Simulation summary

[PBEsol+SOC] Pt5TlSi [#123]: ρ (I ∥ a) at 300 K = 23 uOhm cm, resistivity parallel to c at 300 K = 43 uOhm cm
[DFT (r2SCAN)] ScZn2 [P63/mmc]: ρ (I ∥ a) at 300 K = 42 uOhm cm, resistivity parallel to c at 300 K = 70 uOhm cm